Simulation summary

Crystal  Space group  Case  Theory  Remark  Formation energy per atom [eV per atom]
O$_{7}$Sn$_{2}$Sr$_{3}$  No. 63  -  r2SCANh  -  -2.57
CsCl-type ReTi  -  -  AM05  -  -0.38
SrMg8Zn15S24  P1  -  r2SCANh  -  -1.27
GeIO$_{6}$Sc  No. 149  -  r²SCAN  doubtful: two programs disagree under PBEsol  -1.45
Fe$_{2}$Ge$_{2}$Ho  No. 139  -  r²SCAN  -  -0.48
C$_{2}$H$_{11}$N$_{2}$O$_{4}$P  No. 14  -  r2SCAN+rVV10  -  -0.85
RhRuTe$_{4}$  No. 14  -  r²SCAN  -  -0.40
Al2AsP  P-3m1  2 + 2 superlattice  PET-MAD-S 1.6 (machine-learned potential)  -  -0.36